Computed values

calcite-type ScBO<sub>3</sub>, B monovacancy by r²SCAN with HSE06 band edges -> PL FWHM (300 K, electron capture, initial charge -2) 0.70 eV
La<sub>2</sub>MgNiO<sub>6</sub> (#148), O monovacancy by r²SCAN with HSE06 band edges (remark: further charges may be stable) -> PL FWHM (300 K, electron capture, initial charge +2) 0.52 eV
Hf<sub>3</sub>ZrO<sub>8</sub> (#121), Al atom occupying a Hf lattice site, 2a site at (0, 0, 0) by r²SCAN with HSE06 band edges -> PL FWHM (300 K, electron capture, initial charge 0) 0.82 eV
LaMg2NbN4 (Pmn21), Eu on La's site by r²SCAN with HSE06 band edges -> emission FWHM at 300 K for hole capture in charge state -1 0.39 eV
orthorhombic BeSiN<sub>2</sub> (#33), N-on-Si antisite defect by r²SCAN with HSE06 band edges -> emission FWHM at 300 K for hole capture in charge state -1 0.75 eV
sphene (CaTiSiO<sub>5</sub>) (#15), Li atom occupying a Ca lattice site by r²SCAN with HSE06 band edges -> PL FWHM (300 K, electron capture, initial charge 0) 0.86 eV
SrY2O4 (Fd-3m), Mg on Y's site by r²SCAN with HSE06 band edges -> PL FWHM (300 K, electron capture, initial charge 0) 0.68 eV
tetragonal BaTiO<sub>3</sub>, N atom occupying an O lattice site, Wyckoff site 2c, atomic coordinates 0.5, 0, 0.52 by r²SCAN with HSE06 band edges (remark: By its imaginary polar vibration the perfect crystal would distort at 0 K, and these numbers are for the undistorted form) -> PL FWHM (300 K, electron capture, initial charge 0) 0.64 eV
Sr<sub>3</sub>Ga<sub>4</sub>O<sub>9</sub> (#2), Sr-on-Ga antisite defect, Wyckoff 2i, at 0.25 0.75 0.44 in direct coordinates by r²SCAN with HSE06 band edges -> PL FWHM (300 K, electron capture, initial charge 0) 0.67 eV
Mg(NH3)2Cl2 (C2/m), Cl vacancy by r²SCAN+rVV10 with HSE06 band edges (remark: The perfect crystal gains by a distortion that a defect or a carrier set off in another calculation, so it is probably unstable at 0 K, and these numbers are for the undistorted form) -> emission FWHM at 300 K for hole capture in charge state 0 0.68 eV
2H-barium nickel trioxide (P63/mmc, no. 194), substitutional chlorine on the oxygen site (Cl_O) by r²SCAN with HSE06 band edges (remark: further charges may be stable) -> emission FWHM at 300 K for hole capture in charge state 0 0.48 eV
WO<sub>2</sub>Cl<sub>2</sub> (#26), S atom occupying a Cl lattice site by r²SCAN+rVV10 with HSE06 band edges (remark: further charges may be stable) -> emission FWHM at 300 K for hole capture in charge state -1 0.56 eV
cordierite (Mg<sub>2</sub>Al<sub>4</sub>Si<sub>5</sub>O<sub>18</sub>), Mg monovacancy by r²SCAN with HSE06 band edges (remark: further charges may be stable) -> PL FWHM (300 K, electron capture, initial charge -1) 0.87 eV
ZrF<sub>4</sub> (#14), O atom occupying a F lattice site, Wyckoff position 4e at (0.01, 0.04, 0.71) by r²SCAN with HSE06 band edges -> PL FWHM (300 K, electron capture, initial charge 0) 0.87 eV
SiSe<sub>2</sub> (#14), Se-on-Si antisite defect, Wyckoff position 4e at (0.34, 0.15, 0.72) by r²SCAN+rVV10 with HSE06 band edges -> emission FWHM at 300 K for hole capture in charge state -1 0.46 eV
Li<sub>2</sub>SrGeS<sub>4</sub> (#121), Na atom occupying a Sr lattice site by r²SCAN with HSE06 band edges -> PL FWHM (300 K, electron capture, initial charge 0) 0.49 eV
Lu<sub>2</sub>Ge<sub>2</sub>O<sub>7</sub> (#2), N atom occupying an O lattice site, Wyckoff 2i, at 0.04 0.9 0.64 in direct coordinates by r²SCAN with HSE06 band edges -> PL FWHM (300 K, electron capture, initial charge 0) 0.74 eV
SrMgB<sub>2</sub>O<sub>5</sub> (#14), B monovacancy, Wyckoff position 4e at (0.18, 0.09, 0.43) by r²SCAN with HSE06 band edges -> emission FWHM at 300 K for hole capture in charge state -2 0.89 eV
tetragonal Ba<sub>2</sub>MgSi<sub>2</sub>O<sub>7</sub>, N atom occupying an O lattice site, Wyckoff site 2c, atomic coordinates 0, 0.5, 0.86 by r²SCAN with HSE06 band edges -> PL FWHM (300 K, electron capture, initial charge 0) 0.74 eV
2H-MoS2 (P63/mmc), Br on S's site by r²SCAN+rVV10 with HSE06 band edges -> emission FWHM at 300 K for hole capture in charge state 0 0.19 eV
xenotime-type ScAsO<sub>4</sub>, Mo atom occupying an As lattice site by r²SCAN with HSE06 band edges -> emission FWHM at 300 K for hole capture in charge state 0 0.82 eV
marcasite-type FeP<sub>2</sub>, Fe monovacancy by r²SCAN with HSE06 band edges (remark: further charges may be stable) -> PL FWHM (300 K, electron capture, initial charge +1) 0.25 eV
Zr<sub>3</sub>GeO<sub>8</sub> (#121), Ni atom occupying a Zr lattice site, Wyckoff 4d, x = 0, y = 0.5, z = 0.25 by DFT-HSE06 (remark: further charges may be stable) -> PL FWHM (300 K, electron capture, initial charge -1) 0.72 eV
CsPrS<sub>2</sub> (#166), Pr monovacancy by r²SCAN+rVV10 with HSE06 band edges (remark: further charges may be stable) -> PL FWHM (300 K, electron capture, initial charge -2) 0.40 eV